Simulation summary

Q: What does r2SCAN give for KGeP in R3m?
A: The conventional cell volume (hexagonal axes, 9 atoms) is 227.0 Å³.

Q: What does r2SCAN give for MnRuCu₃As in P4/nmm?
A: The conventional cell volume is 156.4 Å³ and the number of atoms in the cell is 12.

Task: estimate the r2SCAN result for TaSb₂ in C2/m.
Answer: conventional cell volume (12 atoms) 272.9 Å³ and volume per atom 22.74 Å³

Task: estimate the PBEsol result for SnPbSeTe in I-4m2.
Answer: conventional cell volume 479.2 Å³ and number of formula units Z 4

Task: estimate the r2SCAN+rVV10 result for CaSiN₂ in I4̄2d.
Answer: conventional cell volume (Z = 4) 190.1 Å³ and volume per atom 11.88 Å³

Q: What does PBEsol give for In₂Al₃P₄As in R3m?
A: The conventional cell volume (hexagonal axes) is 685.0 Å³ and the number of formula units Z is 3.

Task: estimate the PBEsol result for UCdNAs in R3̄m.
Answer: conventional cell volume (hexagonal axes, Z = 6) 444.9 Å³

Q: What does r2SCAN+rVV10 give for ScIrO4 in P21/c?
A: The conventional cell volume (24 atoms) is 264.4 Å³ and the volume per atom is 11.02 Å³.

Q: What does r2SCAN give for Zr₆CuZn in Pm3̄?
A: The conventional cell volume is 162.6 Å³, the number of atoms in the cell is 8 and the volume per atom is 20.33 Å³.

Task: estimate the PET-OMat-S (machine-learned potential) result for Au₂Zn₂Al in Cmc2₁.
Answer: conventional cell volume (Z = 4) 337.3 Å³

Q: What does PET-OMat-S (machine-learned potential) give for cubic ZrO₂?
A: The conventional cell volume (12 atoms) is 134.0 Å³ and the volume per atom is 11.17 Å³.

Q: What does r2SCAN+rVV10 give for TlYSnCl₆ in P3?
A: The conventional cell volume is 221.0 Å³ and the number of formula units Z is 1.

Q: What does PBEsol give for BaNi2PAs in I4mm?
A: The conventional cell volume (Z = 2) is 186.5 Å³.

Q: What does EAM (force field) give for Fe₆Co in C2/m?
A: The conventional cell volume is 162.9 Å³ and the number of atoms in the cell is 14.

Q: What does r2SCAN give for Zr2N in P4/mmm?
A: The conventional cell volume is 48.00 Å³ and the number of formula units Z is 1.

Task: estimate the r2SCAN result for Th₂Ni₂Hg in P4/mbm.
Answer: conventional cell volume (10 atoms) 212.6 Å³

Task: estimate the PBE result for Zr₃Hf₃N₈ in Imm2.
Answer: conventional cell volume 379.9 Å³ and number of formula units Z 2

Task: estimate the r2SCAN+SOC result for K2ThSnS4 in P2/m.
Answer: conventional cell volume (Z = 1) 225.0 Å³

Q: What does PBE give for TiMoAl₂ in I4/mmm?
A: The conventional cell volume is 125.0 Å³ and the number of atoms in the cell is 8.

Q: What does PBEsol give for InGa2Al3As6 in P3m1?
A: The conventional cell volume is 285.3 Å³ and the number of formula units Z is 1.

Q: What does PBEsol give for GdCuO₃ in R3̄c?
A: The conventional cell volume (hexagonal axes) is 320.4 Å³ and the number of formula units Z is 6.

Q: What does r2SCAN+rVV10 give for Cs₂RbBi₂Ta₃O₁₂ in Cm?
A: The conventional cell volume (40 atoms) is 641.6 Å³ and the volume per atom is 16.04 Å³.

Q: What does HSE06 give for orthorhombic inverse perovskite Sr₃SiO?
A: The conventional cell volume (Z = 4) is 512.2 Å³.

Q: What does r2SCAN+U give for orthoferrite YbFeO₃ in Pnma?
A: The conventional cell volume (20 atoms) is 220.8 Å³ and the volume per atom is 11.04 Å³.

Q: What does PET-MAD-S 1.6 (machine-learned potential) give for CsBr₂Cl in P4/mmm?
A: The conventional cell volume is 192.1 Å³ and the number of formula units Z is 1.

Task: estimate the r2SCAN result for Ba₂Nb₃VO₁₂ in P1.
Answer: conventional cell volume 244.6 Å³ and number of formula units Z 1

Q: What does r2SCAN+rVV10 give for Mg₃GeTe in Pmm2?
A: The conventional cell volume is 396.3 Å³ and the number of formula units Z is 3.

Q: What does HSE06 give for ScHfS in P4/nmm?
A: The conventional cell volume (Z = 2) is 118.1 Å³ and the volume per atom is 19.68 Å³.

Task: estimate the HSE06 result for Ba3ThPo2O9 in P-3m1.
Answer: conventional cell volume 267.8 Å³ and number of atoms in the cell 15

Task: estimate the r2SCAN+rVV10 result for anti-PbCl2-type Rb₂S.
Answer: conventional cell volume 409.0 Å³ and number of formula units Z 4

Q: What does SevenNet-l3i5+D3(BJ) (machine-learned potential) give for SbNO₂F₆ in Cmmm (remark: doubtful: it relaxed to a cell whose proportions differ from the given one's by over 8%)?
A: The conventional cell volume is 293.3 Å³ and the number of atoms in the cell is 20.

Q: What does r2SCAN give for Be₁₀Al₂C₅N₂ in R3m?
A: The conventional cell volume (hexagonal axes, Z = 6) is 857.3 Å³ and the volume per atom is 7.520 Å³.